crystal	space group	system	theory	result
CsRbAuSb (cesium rubidium gold antimonide)	P21/m	temperature: 300 K	r²SCAN+rVV10	cubic anharmonicity of the forces at classical thermal amplitudes as a percentage of the harmonic term 29; four-phonon scattering as a percentage of all scattering of heat-carrying phonons 14; 100 × κ_C/(κ_P + κ_C) 16
Lu3AlO6 (lutetium aluminum oxide)	R-3	temperature: 300 K	r2SCAN meta-GGA	cubic anharmonicity of the forces at classical thermal amplitudes as a percentage of the harmonic term 13; four-phonon scattering as a percentage of all scattering of heat-carrying phonons 2; 100 × κ_C/(κ_P + κ_C) 4
chalcopyrite GaLiTe2	I-42d	temperature: 300 K	r²SCAN+rVV10	cubic anharmonicity of the forces at classical thermal amplitudes as a percentage of the harmonic term 22; four-phonon scattering as a percentage of all scattering of heat-carrying phonons 20; 100 × κ_C/(κ_P + κ_C) 1
Mg2RhIrO6 (magnesium rhodium iridium oxide)	R3	temperature: 600 K	r2SCAN meta-GGA	cubic anharmonicity of the forces at classical thermal amplitudes as a percentage of the harmonic term 20; four-phonon scattering as a percentage of all scattering of heat-carrying phonons 10; 100 × κ_C/(κ_P + κ_C) 8
intermetallic Pt2In3	P-3m1	temperature: 300 K	r2SCAN meta-GGA	cubic anharmonicity of the forces at classical thermal amplitudes as a percentage of the harmonic term 22; four-phonon scattering as a percentage of all scattering of heat-carrying phonons 9; 100 × κ_C/(κ_P + κ_C) 5
3C-GaP	-	temperature: 600 K	r2SCAN meta-GGA	cubic anharmonicity of the forces at classical thermal amplitudes as a percentage of the harmonic term 22; four-phonon scattering as a percentage of all scattering of heat-carrying phonons 27; 100 × κ_C/(κ_P + κ_C) 1
RbZnBe3F9 (rubidium zinc beryllium fluoride)	P-6c2	temperature: 300 K	r2SCAN meta-GGA	cubic anharmonicity of the forces at classical thermal amplitudes as a percentage of the harmonic term 20
AsNdOZn	P4/nmm	temperature: 300 K	r2SCAN meta-GGA	cubic anharmonicity of the forces at classical thermal amplitudes as a percentage of the harmonic term 18; four-phonon scattering as a percentage of all scattering of heat-carrying phonons 8; 100 × κ_C/(κ_P + κ_C) 2
ScSbS3	P21/m	at 600 K	r²SCAN+rVV10	cubic anharmonicity of the forces at classical thermal amplitudes as a percentage of the harmonic term 25; four-phonon scattering as a percentage of all scattering of heat-carrying phonons 8; 100 × κ_C/(κ_P + κ_C) 10
Ba2Ag(PO4)2	C2/m	at 600 K	r2SCAN meta-GGA	cubic anharmonicity of the forces at classical thermal amplitudes as a percentage of the harmonic term 21; four-phonon scattering as a percentage of all scattering of heat-carrying phonons 18; 100 × κ_C/(κ_P + κ_C) 17
intermetallic ScNbNi2Sn2	R3m	temperature: 300 K	r2SCAN meta-GGA	cubic anharmonicity of the forces at classical thermal amplitudes as a percentage of the harmonic term 13; four-phonon scattering as a percentage of all scattering of heat-carrying phonons 3; 100 × κ_C/(κ_P + κ_C) 1
Ba2ScIrO6	Fm-3m	at 600 K	r2SCAN meta-GGA	cubic anharmonicity of the forces at classical thermal amplitudes as a percentage of the harmonic term 20; four-phonon scattering as a percentage of all scattering of heat-carrying phonons 12; 100 × κ_C/(κ_P + κ_C) 7
Ca3O6Te	R-3	temperature: 300 K	r2SCAN meta-GGA	cubic anharmonicity of the forces at classical thermal amplitudes as a percentage of the harmonic term 14; four-phonon scattering as a percentage of all scattering of heat-carrying phonons 13; 100 × κ_C/(κ_P + κ_C) 15
BaCr2S4 (barium chromium sulfide)	Pmmn	temperature: 300 K	r2SCAN meta-GGA	cubic anharmonicity of the forces at classical thermal amplitudes as a percentage of the harmonic term 16; four-phonon scattering as a percentage of all scattering of heat-carrying phonons 4; 100 × κ_C/(κ_P + κ_C) 4
In(SeO3)Cl	Pbca	at 600 K	r²SCAN+rVV10	cubic anharmonicity of the forces at classical thermal amplitudes as a percentage of the harmonic term 23; four-phonon scattering as a percentage of all scattering of heat-carrying phonons 21; 100 × κ_C/(κ_P + κ_C) 20
SrMg3TiN4 (strontium magnesium titanium nitride)	Cm	temperature: 300 K	r2SCAN meta-GGA	cubic anharmonicity of the forces at classical thermal amplitudes as a percentage of the harmonic term 15; four-phonon scattering as a percentage of all scattering of heat-carrying phonons 6; 100 × κ_C/(κ_P + κ_C) 3
Tl2CdSnS4 (thallium cadmium tin sulfide)	I-42m	temperature: 300 K	r²SCAN+rVV10	cubic anharmonicity of the forces at classical thermal amplitudes as a percentage of the harmonic term 20; four-phonon scattering as a percentage of all scattering of heat-carrying phonons 33; 100 × κ_C/(κ_P + κ_C) 17
RbMgBO3	P213	at 300 K	r2SCAN meta-GGA	cubic anharmonicity of the forces at classical thermal amplitudes as a percentage of the harmonic term 14; four-phonon scattering as a percentage of all scattering of heat-carrying phonons 8; 100 × κ_C/(κ_P + κ_C) 15
Al2Se3	Cc	at 600 K	r²SCAN+rVV10	cubic anharmonicity of the forces at classical thermal amplitudes as a percentage of the harmonic term 24; four-phonon scattering as a percentage of all scattering of heat-carrying phonons 15; 100 × κ_C/(κ_P + κ_C) 5
Ca7SnN6	Ibam	at 300 K	r2SCAN meta-GGA	cubic anharmonicity of the forces at classical thermal amplitudes as a percentage of the harmonic term 17; four-phonon scattering as a percentage of all scattering of heat-carrying phonons 15; 100 × κ_C/(κ_P + κ_C) 24
ClGaO	Pmmn	temperature: 300 K	r²SCAN+rVV10	cubic anharmonicity of the forces at classical thermal amplitudes as a percentage of the harmonic term 15; four-phonon scattering as a percentage of all scattering of heat-carrying phonons 10; 100 × κ_C/(κ_P + κ_C) 2
CuCoPdO4 (copper cobalt palladium oxide)	Imma	temperature: 300 K	r²SCAN+U	cubic anharmonicity of the forces at classical thermal amplitudes as a percentage of the harmonic term 14; four-phonon scattering as a percentage of all scattering of heat-carrying phonons 8; 100 × κ_C/(κ_P + κ_C) 1
3R-MoSeS	R3m	at 600 K	r²SCAN+rVV10	cubic anharmonicity of the forces at classical thermal amplitudes as a percentage of the harmonic term 17; four-phonon scattering as a percentage of all scattering of heat-carrying phonons 4; 100 × κ_C/(κ_P + κ_C) 0.00
O6TeW	R-3	temperature: 300 K	r2SCAN meta-GGA	cubic anharmonicity of the forces at classical thermal amplitudes as a percentage of the harmonic term 13; four-phonon scattering as a percentage of all scattering of heat-carrying phonons 3; 100 × κ_C/(κ_P + κ_C) 1
CaCrO7P2	P-1	temperature: 600 K	r²SCAN+U	cubic anharmonicity of the forces at classical thermal amplitudes as a percentage of the harmonic term 19; four-phonon scattering as a percentage of all scattering of heat-carrying phonons 34; 100 × κ_C/(κ_P + κ_C) 50
BaTb2PdO5	P4/mbm	at 300 K	r2SCAN meta-GGA	cubic anharmonicity of the forces at classical thermal amplitudes as a percentage of the harmonic term 15; four-phonon scattering as a percentage of all scattering of heat-carrying phonons 8; 100 × κ_C/(κ_P + κ_C) 13
CuCo3Sn2S8 (copper cobalt tin sulfide)	Imm2	temperature: 600 K	r2SCAN meta-GGA	cubic anharmonicity of the forces at classical thermal amplitudes as a percentage of the harmonic term 24; four-phonon scattering as a percentage of all scattering of heat-carrying phonons 8; 100 × κ_C/(κ_P + κ_C) 8
OPYZn	R-3m	temperature: 600 K	r2SCAN meta-GGA	cubic anharmonicity of the forces at classical thermal amplitudes as a percentage of the harmonic term 25; four-phonon scattering as a percentage of all scattering of heat-carrying phonons 14; 100 × κ_C/(κ_P + κ_C) 7
MgNiO2 (magnesium nickel oxide)	P4/mmm	temperature: 300 K	r²SCAN+U	cubic anharmonicity of the forces at classical thermal amplitudes as a percentage of the harmonic term 15; four-phonon scattering as a percentage of all scattering of heat-carrying phonons 7; 100 × κ_C/(κ_P + κ_C) 1
FeO8P2Zn	P21/m	temperature: 300 K	r²SCAN+U	cubic anharmonicity of the forces at classical thermal amplitudes as a percentage of the harmonic term 16; four-phonon scattering as a percentage of all scattering of heat-carrying phonons 13; 100 × κ_C/(κ_P + κ_C) 11
NaBa3RuO6	R-3c	at 600 K	r2SCAN meta-GGA	cubic anharmonicity of the forces at classical thermal amplitudes as a percentage of the harmonic term 25; four-phonon scattering as a percentage of all scattering of heat-carrying phonons 8; 100 × κ_C/(κ_P + κ_C) 16
Zn3Al2Te6 (zinc aluminum telluride)	R3	temperature: 300 K	r²SCAN+rVV10	cubic anharmonicity of the forces at classical thermal amplitudes as a percentage of the harmonic term 20; four-phonon scattering as a percentage of all scattering of heat-carrying phonons 9; 100 × κ_C/(κ_P + κ_C) 2